- InTe2 in Cc: r2SCAN+rVV10 magnetic moment 0.00 μB/formula unit
- GdSc₄ in I4/mmm, no. 139: hybrid DFT (HSE06) (remark: another spin order may be lower) net moment per formula unit 2.89 μB
- BiInBr₆ in R3̄, no. 148: r2SCAN+rVV10 magnetic moment 0.00 μB/formula unit
- Ti5CoSb2 in I4/mcm: DFT (r2SCAN) total spin moment 2.74 μB/formula unit
- cubic perovskite KNiF₃ in Pm3̄m, no. 221: PBE0 (remark: not the ground state) total spin moment 2.0 μB per formula unit
- Na₃VO₄ in I4̄3m, no. 217: DFT (r2SCAN) magnetic moment 0.00 μB per formula unit
- CsPdBr₃ in Pm3̄m, no. 221: r2SCAN+rVV10 net magnetic moment per f.u. 0.00 μB
- Ti2InPb in P4/mmm: DFT (r2SCAN) total magnetic moment 0.00 μB per formula unit
- Ca₁₂Gd₅ZrTiTa₅O₃₆ in P1̄, no. 2: DFT (r2SCAN) (remark: the magnetic order is undecided) net magnetisation 35.00 μB per formula unit
- Hf₂TiO₆ in P4₂/mnm, no. 136: DFT (r2SCAN) total magnetic moment 0.00 μB/formula unit
- ilmenite FeTiO3 in R-3: DFT (r2SCAN) total spin moment 4.0 μB/formula unit
- brucite (Mg(OH)₂): r2SCAN+rVV10 net moment 0.00 μB/formula unit
- LiCu3MnTeO6 in C2: r2SCAN+U magnetic moment 0.00 μB per formula unit
- CsNO3 in R3m: r2SCAN+rVV10 magnetic moment 0.00 μB per formula unit
- Cs2MnF5 in P4/mmm: r2SCAN+U total magnetic moment 0.00 μB per formula unit
- L21 TaCo₂Al: DFT (LDA) total magnetic moment 1.45 μB per formula unit
- VNF in P4/mmm: DFT (r2SCAN) magnetic moment per formula unit 0.83 μB
- Ti₄H₅ in P4̄3m, no. 215: DFT (r2SCAN) magnetic moment per formula unit 0.00 μB
- GaAlTe₃ in Cc, no. 9: DFT (r2SCAN) total magnetic moment 0.00 μB per formula unit
- β-BiAsO₄: DFT (r2SCAN) net moment per formula unit 0.00 μB
- CsLiMnS₂ in I4̄m2, no. 119: DFT (r2SCAN) magnetic moment per formula unit 0.00 μB
- CrSe₂ in P3̄m1, no. 164: rev-vdW-DF2 total magnetic moment per formula unit 2.19 μB
- NaCaReO5 in P4/nmm: DFT (r2SCAN) total magnetic moment per formula unit 0.00 μB
- Mg₃PN in R3̄c, no. 167: DFT (r2SCAN) magnetic moment 0.00 μB per formula unit